Simulation summary

compound	symmetry	method	total magnetic moment [μB per formula unit]
beta-USi<sub>2</sub>	P6/mmm	r2SCAN	0.00